Ga5N2P3 (No. 160) was studied in r2SCAN, where its min. optical phonon freq. at Γ (imag. as negative) equals 62.29 1/cm.
CoPd7 (No. 225) was studied in PBEsol, where its min. optical phonon freq. at Γ (imag. as negative) equals 79.12 1/cm.
AlN (No. 194) was studied in r2SCAN, where its min. optical phonon freq. at Γ (imag. as negative) equals 197.9 1/cm.
Within r2SCAN, TiYSi (No. 129) is found to have a min. optical phonon freq. at Γ (imag. as negative) of 131.6 1/cm.
Within HSE06, CoIrRuW (No. 47) is found to have a min. optical phonon freq. at Γ (imag. as negative) of 93.87 1/cm.
Al3ScMg2O8 (No. 8) was studied in HSE06, where its min. optical phonon freq. at Γ (imag. as negative) equals 60.88 1/cm.
Within LDA, COSe (R3m) (+4.5% biaxial strain in the (10-10) plane, other dimensions held) is found to have a min. optical phonon freq. at Γ (imag. as negative) of 84.13 1/cm.
FrBrCl (No. 12) (P = 2 GPa) was studied in r2SCAN, where its min. optical phonon freq. at Γ (imag. as negative) equals 19.68 1/cm, its average high-frequency dielectric constant equals 3.522 and its long-wavelength refractive index n∞ averaged over polarisation directions equals 1.877.
Within PET-MAD-S 1.6 (machine-learned potential), FrPb2F5 (I4/mmm) is found to have a min. optical phonon freq. at Γ (imag. as negative) of 52.13 1/cm.
Within HSE03, MnNb3 (No. 65) is found to have a min. optical phonon freq. at Γ (imag. as negative) of 110.7 1/cm.
Within optB88-vdW, TaTe4 (P4/mcc) (+1.6% uniaxial strain along [001]) is found to have a min. optical phonon freq. at Γ (imag. as negative) of 32.71 1/cm.
Within r2SCAN, SrBaAsI (No. 160) ((11-20)-plane biaxial strain: +1.6%, cell clamped out of plane) is found to have a min. optical phonon freq. at Γ (imag. as negative) of 47.68 1/cm.
Within r2SCAN, NbCo2Sn (Fm-3m) is found to have a min. optical phonon freq. at Γ (imag. as negative) of 180.0 1/cm.
Within HSE06, hexagonal Mn3Ge (-2.25% strain along [0001], no Poisson relaxation) is found to have a min. optical phonon freq. at Γ (imag. as negative) of 94.10 1/cm.
Within HISS, Ni2B (I4/mcm) is found to have a min. optical phonon freq. at Γ (imag. as negative) of 145.5 1/cm.
ZnMg3SeTe3 (No. 6) was studied in r2SCAN, where its min. optical phonon freq. at Γ (imag. as negative) equals 41.94 1/cm.